At the r2SCAN+rVV10 level, RbK2OBr in P4/mmm shows an electric field gradient V_zz at Rb of -18.6 ×10²¹ V/m², an EFG asymmetry parameter η at the Rb site of 0.00, a Rb quadrupolar coupling magnitude of 60.0 MHz, a highest pure quadrupole resonance frequency of rubidium of 30.0 MHz, an electric field gradient V_zz at K of -10.0 ×10²¹ V/m² and an EFG asymmetry parameter η at the K site of 0.03.
At the r2SCAN+U level, Cs3CuCd2F9 in C2/m shows an electric field gradient V_zz at Cu of -25.1 ×10²¹ V/m², an EFG asymmetry parameter η at the Cu site of 0.02, a Cu quadrupolar coupling magnitude of 134 MHz, a highest pure quadrupole resonance frequency of copper of 66.8 MHz, an electric field gradient V_zz at Cd of -3.52 ×10²¹ V/m² and an EFG asymmetry parameter η at the Cd site of 0.17.
At the r2SCAN+rVV10 level, GaMo4Te8 in F-43m shows an electric field gradient V_zz at Ga of 0.36 ×10²¹ V/m², an EFG asymmetry parameter η at the Ga site of 0.57, a Ga quadrupolar coupling magnitude of 1.49 MHz, a highest pure quadrupole resonance frequency of gallium of 0.783 MHz, an electric field gradient V_zz at Mo of -2.18 ×10²¹ V/m² and an EFG asymmetry parameter η at the Mo site of 0.65.
At the r2SCAN+rVV10 level, CsAg2SnCl8 in P-1 shows an electric field gradient V_zz at Sn of 2.77 ×10²¹ V/m² and an EFG asymmetry parameter η at the Sn site of 0.92.